According to HSE06 + SOC, the MgS0.625Te0.375/In0.25Ga0.75As0.1875Sb0.8125 interface on InAs(110) has a VBM of the first layer relative to the second layer of -1.475 eV, a theoretical Eg(first layer) of 2.404 eV and a theoretical Eg(second layer) of 0.360 eV.
At the a dielectric-dependent hybrid + SOC level, the β-Al0.5In0.25Ga1.25O3/β-Al0.5In0.5GaO3 interface on β-Al0.5In0.25Ga1.25O3(−201) (remark: this method failed a lab check: barrier for holes) shows a VBM of the first layer relative to the second layer of -0.219 eV.
According to a dielectric-dependent hybrid + SOC, KTa0.25Nb0.75O3/BaHf0.25Ti0.75O3 on BaHf0.25Ti0.75O3(001) has a VBM of the first layer relative to the second layer of 0.046 eV, a theoretical Eg(first layer) of 2.931 eV and a theoretical Eg(second layer) of 3.423 eV.
At the a dielectric-dependent hybrid + SOC level, the β-Al1.25Ga0.75O3/β-Ga2O3 interface on β-Al0.75Ga1.25O3(001) (remark: this method failed a lab check: barrier for holes) shows a VBM of the first layer relative to the second layer of -0.194 eV.
At the a dielectric-dependent hybrid + SOC level, the Ba0.5Sr0.5Sn0.5Ti0.5O3/KTaO3 interface on KTaO3(001) shows a VBM of the first layer relative to the second layer of -0.012 eV, a theoretical Eg(first layer) of 5.162 eV and a theoretical Eg(second layer) of 3.775 eV.
At the a dielectric-dependent hybrid + SOC level, the NaSbO3/Sr0.5Ca0.5TiO3 interface on Sr0.5Ca0.5TiO3(001) shows a VBM of the first layer relative to the second layer of -1.136 eV, a theoretical Eg(first layer) of 3.639 eV and a theoretical Eg(second layer) of 3.646 eV.
At the a dielectric-dependent hybrid + SOC level, the NaTa0.75Nb0.25O3/Ba0.5Ca0.5Sn0.75Ge0.25O3 interface on NaTa0.75Nb0.25O3(001) shows a VBM of the first layer relative to the second layer of 0.208 eV, a theoretical Eg(first layer) of 4.14 eV and a theoretical Eg(second layer) of 4.12 eV.
According to HSE06 + SOC, the ZnSe/Ge interface on GaAs(110) has a VBM of the first layer relative to the second layer of -1.55 eV, a theoretical Eg(first layer) of 2.32 eV and a theoretical Eg(second layer) of 0.711 eV. Experimentally, the interface of Ge with ZnSe has a valence band offset of 1.4 eV (Ge's edge is the higher, photoemission).
At the HSE06 + SOC level, the Al0.9375Ga0.0625As/Si0.0625Ge0.9375 interface on Si0.0625Ge0.9375(110) shows a VBM of the first layer relative to the second layer of -1.142 eV, a theoretical Eg(first layer) of 1.937 eV and a theoretical Eg(second layer) of 0.782 eV.
At the HSE06 + SOC level, In0.875Al0.125P0.25Sb0.75/MgSe0.25Te0.75 on CdSe0.5625Te0.4375(110) shows a VBM of the first layer relative to the second layer of 1.450 eV, a theoretical Eg(first layer) of 0.400 eV and a theoretical Eg(second layer) of 2.841 eV.
According to HSE06 + SOC, the In0.125Ga0.875N/In0.25Ga0.75N interface on In0.125Ga0.875N(0001) (remark: this method failed a lab check: barrier for holes) has a VBM of the first layer relative to the second layer of -0.111 eV.
According to HSE06 + SOC, MgSe/AlSb on GaAs0.125Sb0.875(110) has a VBM of the first layer relative to the second layer of -2.39 eV, a theoretical Eg(first layer) of 3.31 eV and a theoretical Eg(second layer) of 1.25 eV.
According to a dielectric-dependent hybrid + SOC, the SrSnO3/Sr0.5Ca0.5ZrO3 interface on Sr0.5Ca0.5ZrO3(001) has a VBM of the first layer relative to the second layer of -0.102 eV, a theoretical Eg(first layer) of 4.22 eV and a theoretical Eg(second layer) of 6.00 eV.
According to a dielectric-dependent hybrid + SOC, the β-AlIn0.5Ga0.5O3/β-AlGaO3 interface on β-Ga2O3(001) (remark: this method failed a lab check: barrier for holes) has a VBM of the first layer relative to the second layer of 0.172 eV.
According to a dielectric-dependent hybrid + SOC, the La0.5Bi0.5ScO3/SrZrO3 interface on La0.5Bi0.5ScO3(001) has a VBM of the first layer relative to the second layer of 1.19 eV, a theoretical Eg(first layer) of 3.84 eV and a theoretical Eg(second layer) of 5.88 eV.
According to HSE06 + SOC, the GaAs/In0.4375Al0.5625As0.0625P0.9375 interface on GaAs(001) has a VBM of the first layer relative to the second layer of 0.728 eV, a theoretical Eg(first layer) of 1.304 eV and a theoretical Eg(second layer) of 2.147 eV.